We ran r²SCAN+rVV10 on ScInSb2 [Pm] and found that its unit cell volume is 2369 Å³ and its number of atoms in the cell is 80.

We ran PET-OMat-S+D3(BJ) (machine-learned potential) on BaCdTiSe4 [P2_1/m] and found that its cell volume V (Z = 2) is 386.7 Å³.

We ran PET-MAD-S 1.6 (machine-learned potential) on vanadium [Fd-3m] and found that its unit-cell volume (24 atoms) is 330.4 Å³.

We ran r2SCAN on La2YO3 [P-3m1] and found that its unit cell volume (6 atoms) is 95.83 Å³.

We ran r2SCAN on RbScCdBr6 [P312] and found that its unit cell volume (Z = 1) is 328.4 Å³.

When ScAsS4 [P-1] is calculated with LDA, the cell volume V is 251.4 Å³ and the number of atoms in the cell is 12.

We ran PBEsol on B11 TiAu [P4/nmm] and found that its cell volume V (4 atoms) is 65.71 Å³.

When K2TaNbO6 [C2] is calculated with r²SCAN+rVV10, the cell volume V is 312.1 Å³, the number of atoms in the cell is 20 and the volume per atom is 15.60 Å³.

When Bi2InSbTe6 [Cm] is calculated with PET-OMat-S+D3(BJ) (machine-learned potential), the volume of the conventional unit cell (Z = 2) is 647.0 Å³ and the volume per atom is 32.35 Å³.

We ran r2SCAN on Ca3YAs3 [P2_13] and found that its unit-cell volume (Z = 4) is 698.3 Å³.

When Bi2LaAlO6 [R3] is calculated with HSE06, the unit cell volume (hexagonal axes) is 434.0 Å³ and the number of atoms in the cell is 30.

We ran PET-MAD-S 1.6 (machine-learned potential) on NaYSe2 [R-3m] and found that its unit cell volume (hexagonal axes, Z = 3) is 306.9 Å³.